First-principles data

[HSE06] AlWNb (Imma, #74): unit cell volume = 197.0 Å³, number of formula units Z = 4
[HSE06] PtPdS2 (I4_122, #98): volume of the unit cell (Z = 4) = 299.4 Å³
[rVV10] Ge2H6O2S (Cmcm, #63) (remark: doubtful: two programs disagree under rVV10): unit cell volume (44 atoms) = 601.0 Å³
[BEEF-vdW] Pt2Mo5Ti (P-4m2, #115): volume of the unit cell = 126.8 Å³, number of atoms in the cell = 8, volume per atom = 15.85 Å³
[PBE+D3(BJ)] GaInTe2 (R3m, #160): volume of the conventional unit cell (hexagonal axes) = 389.5 Å³, number of formula units Z = 3, volume per atom = 32.45 Å³
[PET-OMat-S (machine-learned potential)] RbNaZn2P2 (P-3m1): unit cell volume = 142.0 Å³, number of formula units Z = 1
[PET-OMAD-S (machine-learned potential)] ZnCdSnSe3 (Imm2, #44): volume of the unit cell (Z = 2) = 343.6 Å³
[GGA-PBE] BiGaAsSb (R3m): unit cell volume (hexagonal axes) = 314.9 Å³, number of formula units Z = 3